Calculated properties

ThMn12-type LaFe₁₂
functional: r2SCAN meta-GGA
mean Bader charge (La): 1.38 e
mean Bader charge (Fe): -0.12 e

orthorhombic Ba₄Sn₃O₁₀ (Cmce)
functional: r2SCAN meta-GGA
mean Bader charge (Ba): 1.60 e
mean Bader charge (Sn): 2.46 e
mean Bader charge (O): -1.38 e

cubic YAlF₆ (Fm-3m)
functional: r2SCAN meta-GGA
mean Bader charge (Y): 2.45 e
mean Bader charge (Al): 2.65 e
mean Bader charge (F): -0.85 e

tetragonal Rb₂BaBi₂O₇ (I4/mmm)
functional: r2SCAN meta-GGA
mean Bader charge (Rb): 0.85 e
mean Bader charge (Ba): 1.61 e
mean Bader charge (Bi): 2.55 e
mean Bader charge (O): -1.20 e

Hf5Sn3O (P63/mcm)
functional: r2SCAN meta-GGA
mean Bader charge (Hf): 1.24 e
mean Bader charge (Sn): -1.58 e
mean Bader charge (O): -1.47 e

hexagonal Li₁₀N₃I (P-6m2)
functional: r2SCAN meta-GGA
mean Bader charge (Li): 0.86 e
mean Bader charge (N): -2.51 e
mean Bader charge (I): -1.04 e

orthorhombic Ba₂Ag₈S₇ (Pmn2₁)
functional: r2SCAN meta-GGA
mean Bader charge (Ag): 0.35 e
mean Bader charge (Ba): 1.49 e
mean Bader charge (S): -0.83 e

PaTe3 (P21/m)
functional: r2SCAN+rVV10
mean Bader charge (Pa): 1.83 e
mean Bader charge (Te): -0.61 e

cubic ScCoRuGe (F-43m)
functional: r2SCAN meta-GGA
mean Bader charge (Sc): 1.45 e
mean Bader charge (Co): -0.39 e
mean Bader charge (Ru): -0.92 e
mean Bader charge (Ge): -0.15 e

triclinic C₁₂H₁₈ClIrO (P-1)
functional: r2SCAN+rVV10
mean Bader charge (Ir): 0.79 e
mean Bader charge (H): 0.04 e
mean Bader charge (C): 0.02 e
mean Bader charge (O): -1.22 e
mean Bader charge (Cl): -0.56 e

monoclinic bismuth ferrite (C2/c)
functional: r2SCAN+U
mean Bader charge (Bi): 1.93 e
mean Bader charge (Fe): 1.91 e
mean Bader charge (O): -1.28 e

orthorhombic ScCoAl (Pnma)
functional: r2SCAN meta-GGA
mean Bader charge (Sc): 1.49 e
mean Bader charge (Co): -2.58 e
mean Bader charge (Al): 1.08 e